Simulation summary

Zr<sub>5</sub>Ge<sub>4</sub> (P6<sub>3</sub>/mcm) was studied in r2SCAN, where its occupation n_4d per Zr atom equals 3.1, its occupied Zr 4d band centre relative to E<sub>F</sub> equals -1.92 eV, its occupation n_4s per Ge atom equals 1.3, its occupied Ge 4s band centre relative to E<sub>F</sub> equals -8.73 eV, its occupation n_4p per Ge atom equals 3.0 and its occupied Ge 4p band centre relative to E<sub>F</sub> equals -2.71 eV.
Within HSE06, SrCCl (C2/m) is found to have a calculated E<sub>g</sub>^dir of 5.38 eV and a calculated E<sub>gap</sub> with SO coupling of 5.09 eV.
Within r²SCAN with HSE06 band edges, the point defect Se<sub>S</sub> in CoSbS (cobalt sulfoantimonide) (Pbca) (under the most favorable growth conditions for the defect) is found to have a formation energy (charge 0, Fermi level at VBM) of 0.15 eV.
Within HSE06, Eu2(CO3)3 (C2) is found to have a calculated band-gap energy of 3.1 eV.
Within r²SCAN+D3(BJ), In3GaS4 (Cm) (-2% biaxial strain in the (100) plane) is found to have an a-axis length of 16.44 angstrom, a cell parameter along the b axis of 3.715 angstrom, a unit-cell parameter c of 6.465 angstrom, a crystal density of 4.603 g cm⁻³, a nearest-neighbor distance averaged over all atoms of 2.427 angstrom and a smallest first-neighbour distance of indium of 2.473 angstrom.
AgInGeSe<sub>4</sub> (I-4) (uniaxially strained by +1.5% along [001]) was studied in DD-r²SCANH, where its calculated band-gap energy equals 2.1 eV. Experimentally, unstrained AgInGeSe4 (tetragonal) has a band gap of 1.58 eV.
Within HSE06, NaBaTaReO<sub>6</sub> (F-43m) is found to have a HSE06 Young's modulus of 288 GPa, a shear modulus (HSE06) of 114 GPa and a bulk modulus (K) of 204 GPa.
Within r²SCAN+rVV10, UOICl (R3m) is found to have a saturation magnetization of 0.24 T.
Zr<sub>6</sub>ZnBi<sub>2</sub> (P-62m) was studied in r2SCAN, where its G equals 58.2 GPa, its elastic modulus equals 148 GPa, its Poisson ratio (ν) equals 0.27, its crystal density equals 8.36 g cm⁻³, its bulk modulus under hydrostatic loading equals 107 GPa and its universal elastic anisotropy (A<sub>U</sub>) equals 0.15.
MnGeF<sub>6</sub> (P2<sub>1</sub>/c) was studied in r²SCAN+U, where its zz component of the Mn electric-field-gradient tensor in its principal axis system equals -0.37 ×10²¹ V/m², its (V<sub>xx</sub> − V<sub>yy</sub>)/V<sub>zz</sub> at the Mn site equals 0.43, its absolute value of eQV_zz/h at the manganese nucleus equals 2.95 MHz, its highest nuclear quadrupole resonance frequency of manganese equals 0.856 MHz, its zz component of the Ge electric-field-gradient tensor in its principal axis system equals -0.189 ×10²¹ V/m² and its (V<sub>xx</sub> − V<sub>yy</sub>)/V<sub>zz</sub> at the Ge site equals 0.29.
Ir(111) on Sn-ended CaSnO3(010) (orthorhombic perovskite structure) was studied in r²SCAN+rVV10, where its interfacial distance equals 2.02 angstrom.
Within r²SCAN with HSE06 band edges, the point defect V<sub>O</sub> in Ca<sub>2</sub>Al<sub>2</sub>O<sub>5</sub> (C2A) (Fmmm) (8f (0.25, 0.25, 0.25)) (remark: further charges may be stable) is found to have an emission FWHM at room temperature for hole capture in charge state +1 of 0.78 eV.